DFT results

Calculations on triclinic CuAgAl2Te4 (P1) with HSE06 hybrid DFT (remark: doubtful: it includes the strain energy of another functional's geometry) yield a ΔE relative to the I-4 configuration of 55.62 meV/atom.